DFT results

Task: estimate the HSE06 hybrid DFT result for the (V$_{\mathrm{Ca}}$ + H$_{\mathrm{i}}$) complex in cubic calcium fluoride (remark: the host may rearrange around v_Ca–H_i(+1)).
Answer: total magnetization for charge state q = +1 0 Bohr magnetons

Task: estimate the r²SCAN with HSE06 band edges result for Eu$_{\mathrm{Zr}}$ in O$_8$TiZr$_3$ [I$\bar{4}$2m] (2a site at x = 0, y = 0, z = 0, growth conditions giving the lowest defect formation energy).
Answer: formation energy (E$_F$ = E$_g$/2) 0.06 eV

Task: estimate the r²SCAN with HSE06 band edges result for La$_{\mathrm{Ca}}$ in Bi$_6$CaO$_{20}$V$_4$ [P$\bar{1}$] (in the growth limit that most favours this defect) (remark: further charges may be stable).
Answer: formation energy (charge +1, Fermi level at VBM) -2.75 eV

Q: What does r2SCAN meta-GGA give for InMgPt$_2$ [P4/mmm]?
A: The imaginary part of the interband dielectric function at 3 eV is 13 and the imaginary part of the interband dielectric function at 5 eV is 6.3.

Q: What does r2SCAN meta-GGA give for Au$_4$BiInSn$_2$ [I4/mmm]?
A: The main component V$_{zz}$ of the EFG tensor at In is -6.91 ×10²¹ V/m², the In-site field-gradient asymmetry parameter is 0.00, the In NQCC (absolute value) is 129 MHz, the In NQR frequency ν$_{NQR}$ (highest line) is 21.5 MHz, the main component V$_{zz}$ of the EFG tensor at Sn is -2.35 ×10²¹ V/m² and the Sn-site field-gradient asymmetry parameter is 0.00.

Task: estimate the r2SCAN meta-GGA result for the Ni$_3$Ge–Ge(100) interface.
Answer: interfacial energy σ 0.98 J/m²

Task: estimate the r2SCAN meta-GGA result for AgAl$_2$Cl$_5$O [Pbca].
Answer: main component V$_{zz}$ of the EFG tensor at Ag 2.92 ×10²¹ V/m², Ag-site field-gradient asymmetry parameter 0.64, main component V$_{zz}$ of the EFG tensor at O -5.04 ×10²¹ V/m², O-site field-gradient asymmetry parameter 0.08, O NQCC (absolute value) 3.12 MHz and O NQR frequency ν$_{NQR}$ (highest line) 0.935 MHz

Q: What does r2SCAN meta-GGA give for Mg2SnGeN4 [Pmn21]?
A: The Mg a-axis RMS displacement at 298 K is 0.070 Å, the square root of the b-axis mean-square displacement of Mg at 298 K is 0.068 Å, the root mean square atomic displacement (Mg, ∥ c, 298 K) is 0.075 Å, the Sn a-axis RMS displacement at 298 K is 0.060 Å, the square root of the b-axis mean-square displacement of Sn at 298 K is 0.061 Å and the root mean square atomic displacement (Sn, ∥ c, 298 K) is 0.062 Å.

Q: What does rev-vdW-DF2 give for Bi8TeSe3O2 [Pm]?
A: The ΔE$_f$ is -0.39 eV per atom.

Task: estimate the PET-OMat-S+D3(BJ) (machine-learned potential) result for Cu$_2$MgTe$_4$Ti [I$\bar{4}$2m].
Answer: lowest q = 0 optical phonon frequency ν$_{opt}$ (minus sign if imaginary) 38.45 cm^-1

Q: What does r²SCAN shifted to the HSE06 gap give for Na$_2$O$_9$P$_2$U [Pna2$_1$]?
A: The direct-transition absorption onset at α = 1 × 10⁴ cm⁻¹ is 4.42 eV, the calculated energy difference ΔE (absorption onset minus band gap) is 0.11 eV, the direct-transition absorption onset at α = 10 × 10⁴ cm⁻¹ is 4.51 eV, the 589 nm absorption coefficient due to k-conserving transitions is 0.00 per μm and the ideal solar cell efficiency for a 0.5 μm thick absorber with direct absorption only is 0.0 %.

Task: estimate the r2SCAN meta-GGA result for B$_4$BiHf$_2$O$_{12}$Tl [R$\bar{3}$].
Answer: atomic volume 12.8 Å^3/atom

Task: estimate the r2SCAN meta-GGA result for neutral V$_{\mathrm{Fe}}$ in FeNb$_6$Rh [Pm$\bar{3}$] (32-atom supercell, referenced to the pure elements).
Answer: ΔE$_f$ 2.77 eV

Q: What does r2SCAN meta-GGA give for BaO$_6$PaTa [P$\bar{3}$1c]?
A: The ab-plane hole mass is 2.1 m_e and the c-axis hole effective mass is 5.3 m_e.

Q: What does r²SCAN+rVV10 give for Sr2ZnAsP [Cmc21] (at 300 K)?
A: The frequency below which phonons contribute 50% of κ$_L$ in 100 nm grains is 55 cm^-1 and the frequency below which phonons contribute 90% of κ$_L$ in 100 nm grains is 146 cm^-1.

Task: estimate the AM05 result for MgNNa [Ama2].
Answer: atomic volume 17.3 Å^3/atom

Task: estimate the r²SCAN + spin-orbit coupling result for Bi5CuS8 [C2] (remark: The undoped crystal's own electrons and holes change the coefficient by 10 μV/K or more up to 10²⁰ per cm³ at 300 K, up to 10²⁰ at 600 K and up to 10²¹ at 900 K, and the second set's often at heavier doping and lower temperature too. Those values, of which some even have their sign reversed, hang on the overlap, and on giving electrons and holes the same relaxation time. r2SCAN can close a real gap. HSE06 gives these bands a gap of 0.32 eV).
Answer: σ/τ (no doping, third principal direction, T = 300 K) 0.28 ×10¹⁸ per Ω m s, σ/τ (no doping, third principal direction, T = 600 K) 0.47 ×10¹⁸ per Ω m s and σ/τ (no doping, third principal direction, T = 900 K) 0.63 ×10¹⁸ per Ω m s

Task: estimate the r2SCAN meta-GGA result for Ag$_4$GaIn$_2$ [P3m1].
Answer: atomic volume 19.1 Å^3/atom

Q: What does r2SCAN meta-GGA give for Rb2UZrO6 [Fm-3m]?
A: The m$_e$* (DOS) is 45 m_e, the effective conduction band density of states (300 K) is 7.5e+21 cm^-3, the E$_{CB2}$ − E$_{CB1}$ is 0.46 eV, the effective hole mass is 2.9 m_e, the hole density-of-states effective mass is 25 m_e and the effective density of states in the valence band at 300 K is 3.1e+21 cm^-3.

Q: What does r2SCAN meta-GGA give for Y6Pt5Cu [Immm]?
A: The abs. cross section per particle volume (small sphere in water, 400–700 nm) is 28 μm²/μm³ and the abs. cross section per particle volume (small sphere in water, 700–1350 nm) is 8.3 μm²/μm³.

Q: What does r2SCAN meta-GGA give for InNY$_3$ [Pm$\bar{3}$m]?
A: The ΔE$_f$ is -1.20 eV per atom.

Task: estimate the r²SCAN + spin-orbit coupling result for holes in ZrOTe [P4/nmm] (remark: The undoped crystal's own electrons and holes change the coefficient by 10 μV/K or more up to 10¹⁸ per cm³ at 600 K and up to 10¹⁹ at 900 K, and the second set's often at heavier doping and lower temperature too. Those values hang on the gap, and on giving electrons and holes the same relaxation time. r2SCAN usually makes a gap too narrow. HSE06 gives these bands a gap of 1.04 eV).
Answer: Seebeck coefficient at 300 K and a carrier concentration of 1e+18 cm⁻³ 423 μV K⁻¹, Seebeck coefficient at 300 K and a carrier concentration of 1e+19 cm⁻³ 236 μV K⁻¹, Seebeck coefficient at 300 K and a carrier concentration of 1e+20 cm⁻³ 118 μV K⁻¹ and Seebeck coefficient at 300 K and a carrier concentration of 1e+21 cm⁻³ 52 μV K⁻¹

Task: estimate the HSE06 + spin-orbit coupling result for electrons in As$_3$Ge$_2$Hg$_2$P [C2].
Answer: highest power factor normalised by the relaxation time at 300 K 0.71 ×10¹⁰ W/(m K² s), highest power factor normalised by the relaxation time at 600 K 1.5 ×10¹⁰ W/(m K² s) and highest power factor normalised by the relaxation time at 900 K 3.5 ×10¹⁰ W/(m K² s)

Q: What does r2SCAN meta-GGA give for AgAl$_2$SiSr [Imm2]?
A: The abs. cross section per particle volume (small sphere in water, 400–700 nm) is 11 μm²/μm³ and the abs. cross section per particle volume (small sphere in water, 700–1350 nm) is 6.9 μm²/μm³.

Q: What does r²SCAN with HSE06 band edges give for Al on Ge's site in stannite Cu2ZnGeSe4 [I-42m] (in the growth that favours it most)?
A: The formation energy (E$_F$ = E$_g$/2) is 0.33 eV.

Q: What does r2SCAN meta-GGA give for Mg3Ag4Al2 [C2/m]?
A: The Ag 4d electron count per atom (filled states) is 9.8, the normalized first moment of the occupied Ag 4d projected density of states about E$_F$ is -5.71 eV, the Al 3p electron count per atom (filled states) is 2.9 and the normalized first moment of the occupied Al 3p projected density of states about E$_F$ is -3.34 eV.

Task: estimate the r2SCAN meta-GGA result for the (001) surface plane of AlLaZn$_2$ [Cmcm] (terminated by Zn over LaAl).
Answer: outward shift δz of outer Zn atoms with respect to mid-slab -0.18 Å

Task: estimate the r²SCAN+rVV10 result for CsRb2Ge2Br7 [C2/m].
Answer: atomic volume 35.1 Å^3/atom

Q: What does r²SCAN+rVV10 with HSE06 band edges give for Sb$_{\mathrm{i}}$ in AlGa$_7$Sb$_8$ [F$\bar{4}$3m]?
A: The (0/+) donor level above the valence band is 0.16 eV, the (0/+) donor level below the conduction band is 0.77 eV, the (-/0) acceptor level above the valence band is 0.69 eV and the (-/0) acceptor level below the conduction band is 0.24 eV.

Q: What does r2SCAN meta-GGA give for rubidium iodate [R3m]?
A: The ρ is 4.616 g/cm^3, the mean nearest-neighbour (NN) spacing is 2.072 Å, the a is 6.404 Å, the cell parameter along the c axis is 7.910 Å and the ⟨d$_{NN}$⟩ (Rb site, 12-fold coordination) is 3.239 Å.
In experiments on it, the density is 4.56 g/cm³ and a = 4.52 Å (perovskite, pseudocubic one-formula cell).

Task: estimate the r2SCAN meta-GGA result for CaO$_4$Sr [C2].
Answer: a 7.007 Å, b-axis length 3.729 Å, cell parameter along the c axis 7.229 Å, ρ 3.831 g/cm^3, mean nearest-neighbour (NN) spacing 1.809 Å and β angle of the conventional unit cell 118.4 deg

Task: estimate the HSE06 hybrid DFT result for Ca$_3$CuSr [Pm$\bar{3}$m] (keeping the SrCa$_3$Pt lattice).
Answer: calculated E$_g$ 0.00 eV